Simulation summary

crystal; symmetry; system; experiment; functional; static dielectric constant κ
trirutile magnesium tantalate; -; (001) in-plane biaxial strain of -1.5%; unstrained MgTa2O6 (P42/mnm): static permittivity 30.3 (ceramic, microwave frequency); DFT-PBEsol; 31
C18H6Mg3O12; R-3; -; -; r²SCAN and r²SCAN+rVV10; 5
CdS2Zn; Pmc2_1; -; -; DFT-r2SCAN; 9
CoFeMg14O16; P4/mmm; -; -; r²SCAN+U and HSE06; 10
Ga9O2S13Tl3; P-6; -; -; DFT-r2SCAN; 22
BaO8V3; P-1; -; -; r²SCAN+U and HSE06; 24
Ce2O3; Ia-3; -; Ce2O3 (phase not stated): static permittivity 12 (film, evaporated, high dielectric loss); r²SCAN+U and HSE06; 17
K2O9Si3Ti; R3; -; -; DFT-r2SCAN; 10
Cs2F6RbSc; Fm-3m; -; -; DFT-PBEsol; 17
LuTe2Tl; R-3m; -; -; r²SCAN and r²SCAN+rVV10; 20